Simulation summary

RhCu9Al8 [P2/c]
functional: r2SCAN meta-GGA
magnetic moment per formula unit: 0.00 μB

Na3Ce2NpTe6 [C2/m]
functional: r²SCAN+rVV10
magnetic moment per formula unit: 6.0 μB

FeAuNi [I4mm]
functional: r2SCAN meta-GGA
remark: another spin order may be lower
magnetic moment per formula unit: 3.78 μB

Ba2ZnSe3 [Pnma]
functional: r2SCAN meta-GGA
magnetic moment per formula unit: 0.00 μB

VSbO3 [R-3]
functional: r²SCAN+rVV10
magnetic moment per formula unit: 0.00 μB

Y2Cd3In3 [Pmmm]
functional: r2SCAN meta-GGA
magnetic moment per formula unit: 0.00 μB

CsBa3Ge4 [Pmm2]
functional: r2SCAN meta-GGA
magnetic moment per formula unit: 0.3 μB

CoGaSb2 [P1]
functional: r²SCAN+rVV10
remark: the magnetic order is undecided
magnetic moment per formula unit: 0.05 μB

Na2CuPd2O4 [Cm]
functional: r2SCAN meta-GGA
remark: the magnetic order is undecided
magnetic moment per formula unit: 1.00 μB

Mo16Ni31Ru [Fmm2]
functional: r2SCAN meta-GGA
magnetic moment per formula unit: 0.00 μB

Sr2SeBr2 [P-3m1]
functional: r²SCAN+rVV10
magnetic moment per formula unit: 0.00 μB

EuGd2BeO5 [Pnma]
functional: r2SCAN meta-GGA
remark: the magnetic order is undecided
magnetic moment per formula unit: 7.09 μB

Mn3Al2Si4 [C222]
functional: r2SCAN meta-GGA
magnetic moment per formula unit: 0.00 μB

CdZnSeS [Pna2_1]
functional: r²SCAN+rVV10
magnetic moment per formula unit: 0.00 μB

Na6Ca3U2O12 [C2]
functional: r²SCAN+rVV10
magnetic moment per formula unit: 0.00 μB

NaVTeO6 [P3]
functional: r²SCAN+U
magnetic moment per formula unit: 0.00 μB

Bi3OTe2 [P-3m1]
functional: r²SCAN+rVV10
magnetic moment per formula unit: 0.00 μB

As4Se2S2 [C2/c]
functional: r²SCAN+rVV10
magnetic moment per formula unit: 0.00 μB

BaCoF4 [I4_1/a]
functional: PBE+U
magnetic moment per formula unit: 0.00 μB

Zn6Mn5Ge3N14 [R3]
functional: r2SCAN meta-GGA
magnetic moment per formula unit: 17.00 μB

PbSnS2 [Pmc2_1]
functional: r²SCAN+rVV10
magnetic moment per formula unit: 0.00 μB

KTaI6 [F-43m]
functional: r2SCAN meta-GGA
magnetic moment per formula unit: 0.00 μB

Ca3NiMnO6 [R-3c]
functional: r²SCAN0
remark: not the ground state
magnetic moment per formula unit: 5.00 μB

MnB2ZrO6 [R-3]
functional: mBJ
remark: other calculations of this phase find no net moment
magnetic moment per formula unit: 5.0 μB

SnGeO3 [R-3]
functional: r2SCAN meta-GGA
magnetic moment per formula unit: 0.00 μB

Rh8IrAg3Zn12 [P4/mmm]
functional: r2SCAN meta-GGA
magnetic moment per formula unit: 0.00 μB

Aurivillius-phase BaBi2Ta2O9 [I4/mmm]
functional: r2SCAN meta-GGA
magnetic moment per formula unit: 0.00 μB

Sr3AuPO2 [Pmm2]
functional: r2SCAN meta-GGA
magnetic moment per formula unit: 0.00 μB

MnB2 [Cmmm]
functional: OFR2
remark: not the ground state
magnetic moment per formula unit: 1.83 μB

Cu3ZnBeO5 [Pmna]
functional: r²SCAN+U
magnetic moment per formula unit: 0.00 μB

La3Pt4In7 [C2/m]
functional: r2SCAN meta-GGA
magnetic moment per formula unit: 0.00 μB

Be2CdAs2 [P-3m1]
functional: r2SCAN meta-GGA
magnetic moment per formula unit: 0.00 μB